formula & symmetry & case & functional & remark & result \\
\hline
Ca2HfFeO6 & Fm-3m, #225 & constrained to the Ba2HfFeO6 lattice & rMS-RPBEl & - & DOS within ~0.2 eV of EF 0.426 states/eV per atom; spin polarization near the Fermi level -100 %; largest single-site spin moment (m_max) 1.685 Bohr magnetons \\
MoNi2Al & P4/mmm & - & BLYP & - & DOS within ~0.2 eV of EF 0.899 states/eV per atom \\
PdCo2PtSn2 & P3m1, #156 & - & HLE17 & - & DOS within ~0.2 eV of EF 0.498 states/eV per atom; spin polarization near the Fermi level -41.20 %; largest single-site spin moment (m_max) 1.718 Bohr magnetons \\
LaFeSi & P4/nmm, #129 & - & GGA-PBEsol & - & DOS within ~0.2 eV of EF 0.907 states/eV per atom \\
HfZr3Ge2N2 & P3m1, #156 & - & r2SCAN+rVV10 & - & DOS within ~0.2 eV of EF 0.379 states/eV per atom \\
Mg5Zn & R32 & (10-10) surface, 9.2 Å film & r²SCAN & - & DOS within ~0.2 eV of EF 0.415 states/eV per atom \\
In3B2Sb3P2 & C2/m, #12 & - & GGA-PBEsol & doubtful & DOS within ~0.2 eV of EF 0.444 states/eV per atom \\
MnRuBr6 & C2/m, #12 & constrained to the CuRuBr6 lattice & rev-vdW-DF2 & - & DOS within ~0.2 eV of EF 0.768 states/eV per atom; spin polarization near the Fermi level -22.52 %; largest single-site spin moment (m_max) 3.893 Bohr magnetons \\
TiPt2Se6 & P-3m1, #164 & under 8 GPa & r2SCAN+D3(BJ) & - & DOS within ~0.2 eV of EF 0.244 states/eV per atom \\
InGa3P2Sb2 & P3m1, #156 & biaxial ε∥ = +1.5%, (0001) plane & HSE & - & DOS within ~0.2 eV of EF 0.022 states/eV per atom; E_strained − E_unstrained 5.091 meV/atom; half-trace of the in-plane stress tensor (compression negative) 2.043 GPa \\
CoNiGeSi3 & R3m & +0.8% uniaxial strain along [0001] & r²SCAN & - & DOS within ~0.2 eV of EF 0.194 states/eV per atom; E_strained − E_unstrained 0.578 meV/atom; uniaxial stress σ (positive in tension) 1.804 GPa \\
YScZnAg & F-43m, #216 & - & LDA & - & DOS within ~0.2 eV of EF 0.971 states/eV per atom; average vF 3.202 10⁵ m/s \\
AlGa & R-3m, #166 & biaxial ε∥ = -0.5%, (0001) plane & AM05 & - & DOS within ~0.2 eV of EF 0.395 states/eV per atom; average vF 14.18 10⁵ m/s \\
AuAlOSe & P4/nmm, #129 & - & r²SCAN & - & DOS within ~0.2 eV of EF 0.138 states/eV per atom \\
Ta3Os & Pm-3n, #223 & -0.75% [110] uniaxial strain & LDA & - & DOS within ~0.2 eV of EF 0.592 states/eV per atom \\
hcp manganese & P6_3/mmc, #194 & under a pressure of 10 GPa, initially hexagonal close-packed & r²SCAN & - & DOS within ~0.2 eV of EF 1.190 states/eV per atom \\
CoPtNi2Al4 & I4mm & - & r²SCAN & - & DOS within ~0.2 eV of EF 0.586 states/eV per atom; shear modulus (VRH average) 60.61 GPa; polycrystalline Young's modulus (Hill) 164.1 GPa; elastic modulus C11 312.3 GPa; elastic modulus C12 76.14 GPa; elastic modulus C13 175.2 GPa \\
Hf2GaC & R-3m & - & GGA-PBEsol & - & DOS within ~0.2 eV of EF 0.279 states/eV per atom; average vF 6.294 10⁵ m/s; shear modulus (VRH average) 100.2 GPa; polycrystalline Young's modulus (Hill) 245.0 GPa; elastic modulus C11 315.0 GPa; elastic modulus C12 70.32 GPa \\
cupric oxide (CuO) & P4_2/mmc, #131 & -1.6% [100] uniaxial strain & TM & - & DOS within ~0.2 eV of EF 0.567 states/eV per atom; average vF 2.932 10⁵ m/s; E_strained − E_unstrained 1.776 meV/atom; uniaxial stress σ (positive in tension) -2.494 GPa \\
Mg4IrAuIn2 & P-6m2, #187 & - & LDA & - & DOS within ~0.2 eV of EF 0.362 states/eV per atom \\
Ag2Ni & P-3m1, #164 & - & r2SCAN+SOC & - & DOS within ~0.2 eV of EF 0.665 states/eV per atom \\
Ti3Nb3Pt2 & Pmm2, #25 & - & r²SCAN & - & DOS within ~0.2 eV of EF 0.601 states/eV per atom \\
Cr8InGa & P4/m, #83 & sheared by +1.5% between the [110] and [001] axes & GGA-PBEsol & - & DOS within ~0.2 eV of EF 0.257 states/eV per atom; largest single-site spin moment (m_max) 1.148 Bohr magnetons; E_strained − E_unstrained 1.108 meV/atom; τ_shear 1.866 GPa \\
Sc3Co2Pd & P4/mmm, #123 & (110) face, slab thickness = 8.9 Å & GGA-PBEsol & - & DOS within ~0.2 eV of EF 0.821 states/eV per atom; largest single-site spin moment (m_max) 0.000 Bohr magnetons \\